- Ag2BeSnTe4 in I-42m: r2SCAN+rVV10 E above hull 59 meV atom⁻¹, E_coh per atom 3.14 eV atom⁻¹, total DOS at the Fermi energy 0.06 per eV per atom, band-structure Sommerfeld coefficient γ_band 1.04 mJ/(mol K²), density ρ 5.95 g cm⁻³, formation energy with SOC -0.171 eV atom⁻¹
- La2Ni4BiAs3 in P-4m2: r2SCAN E above hull 87 meV atom⁻¹, E_coh per atom 4.49 eV atom⁻¹, total DOS at the Fermi energy 0.47 per eV per atom, band-structure Sommerfeld coefficient γ_band 11.2 mJ/(mol K²), density ρ 8.61 g cm⁻³, formation energy with SOC -0.738 eV atom⁻¹
- Ti2NbGe in P4/mmm: r2SCAN E above hull 93 meV atom⁻¹, E_coh per atom 5.33 eV atom⁻¹, total DOS at the Fermi energy 0.77 per eV per atom, band-structure Sommerfeld coefficient γ_band 7.28 mJ/(mol K²), density ρ 6.63 g cm⁻³
- Sr2PtAu in P4/mmm: r2SCAN E above hull 70 meV atom⁻¹, E_coh per atom 3.98 eV atom⁻¹, total DOS at the Fermi energy 0.46 per eV per atom, band-structure Sommerfeld coefficient γ_band 4.32 mJ/(mol K²), density ρ 9.04 g cm⁻³, formation energy with SOC -0.760 eV atom⁻¹